Formula & Space group & System & Method & Remark & ΔH$_{f}$ (E$_{F}$ = E$_{VBM}$ + E$_{g}$/2) [eV] \\
\hline
SrZn$_{2}$O$_{3}$ & No. 71 & substitutional chlorine on the oxygen site (Cl$_{\mathrm{O}}$), Wyckoff 2c, x = 0.5, y = 0.5, z = 0, in the chemical potential limit that most favors the defect & r2SCAN with HSE06 band edges & further charges may be stable & 1.33 \\
palladium(II) selenide & No. 135 & substitutional fluorine on the selenium site (F$_{\mathrm{Se}}$), 8g position, fractional coordinates 0.4, 0.9, 0.25, growth environment where the defect forms most readily & r2SCAN with HSE06 band edges & further charges may be stable & 0.22 \\
Na3As & P63/mmc & Pr on Na's site, site 4f at 1/3 2/3 0.58, in the growth that favours it most & r2SCAN with HSE06 band edges & further charges may be stable & -0.33 \\
Mg3HgS4 & Pmn21 & Hg on S's site, site 2a at 0 0.84 0.11, in the growth that favours it most & r2SCAN with HSE06 band edges & further charges may be stable & 2.53 \\